DFT results

We ran DFT-r2SCAN on RbKPdBr2Cl2 (space group P2/m) and found that its cell volume V (7 atoms) is 231.1 Å³ and its volume per atom is 33.01 Å³.
We ran PET-OMAD-S (machine-learned potential) on TiSiC2 (space group P63mc) and found that its volume of the unit cell (Z = 2) is 93.09 Å³ and its volume per atom is 11.64 Å³.
We ran DFT-PBEsol on Si2CGe (space group P3m1) and found that its unit cell volume is 60.23 Å³ and its number of atoms in the cell is 4.
When GaInNAs (space group P3m1) is calculated with DFT-PBEsol, the unit-cell volume is 75.40 Å³ and the number of atoms in the cell is 4.